Calculated properties

r²SCAN predicts that Sc$_{4}$As$_{3}$S (space group Cmmm) has a plasma frequency of 3.90 eV, a rms Fermi velocity of 6.99 ×10⁵ m/s, a resistivity times mean free path of 22.7 ×10⁻¹⁶ Ω m², a lowest plasma frequency of 3.87 eV, a highest plasma frequency of 3.92 eV and a resistivity times mean free path along best axis of 22.4 ×10⁻¹⁶ Ω m².
r²SCAN predicts that YRh$_{3}$Ga$_{2}$ (space group P6/mmm) has a plasma frequency of 4.97 eV, a rms Fermi velocity of 5.74 ×10⁵ m/s, a resistivity times mean free path of 13.1 ×10⁻¹⁶ Ω m², a lowest plasma frequency of 2.80 eV, a highest plasma frequency of 7.65 eV and a resistivity times mean free path along best axis of 6.29 ×10⁻¹⁶ Ω m².
r²SCAN+rVV10 predicts that La$_{4}$AsSe$_{3}$ (space group Pm$\bar{3}$m) has a plasma frequency of 4.64 eV, a rms Fermi velocity of 7.05 ×10⁵ m/s and a resistivity times mean free path of 16.3 ×10⁻¹⁶ Ω m².
r²SCAN gives SrMgAg (space group Pnma) a plasma frequency of 3.91 eV, a rms Fermi velocity of 5.28 ×10⁵ m/s, a resistivity times mean free path of 18.8 ×10⁻¹⁶ Ω m², a lowest plasma frequency of 3.33 eV, a highest plasma frequency of 4.56 eV and a resistivity times mean free path along best axis of 14.4 ×10⁻¹⁶ Ω m².
r²SCAN gives Zr2NbSn (space group P4/mmm) a plasma frequency of 3.78 eV, a rms Fermi velocity of 4.18 ×10⁵ m/s, a resistivity times mean free path of 15.1 ×10⁻¹⁶ Ω m², a lowest plasma frequency of 3.43 eV, a highest plasma frequency of 3.94 eV and a resistivity times mean free path along best axis of 14.3 ×10⁻¹⁶ Ω m².
r²SCAN gives Hf$_{2}$ZrCo$_{2}$ (space group P4/mbm) a plasma frequency of 2.62 eV, a rms Fermi velocity of 2.01 ×10⁵ m/s, a resistivity times mean free path of 15.5 ×10⁻¹⁶ Ω m², a lowest plasma frequency of 2.19 eV, a highest plasma frequency of 3.31 eV and a resistivity times mean free path along best axis of 9.82 ×10⁻¹⁶ Ω m².
r²SCAN predicts that Ba$_{12}$Ir$_{2}$Au$_{5}$ (space group C2/m) has a plasma frequency of 1.51 eV, a rms Fermi velocity of 2.51 ×10⁵ m/s, a lowest plasma frequency of 1.47 eV and a highest plasma frequency of 1.60 eV.
r²SCAN predicts that Ba$_{2}$Zn$_{3}$Si (space group Fmmm) has a plasma frequency of 2.37 eV, a rms Fermi velocity of 3.73 ×10⁵ m/s, a resistivity times mean free path of 40.2 ×10⁻¹⁶ Ω m², a lowest plasma frequency of 1.78 eV, a highest plasma frequency of 2.64 eV and a resistivity times mean free path along best axis of 34.6 ×10⁻¹⁶ Ω m².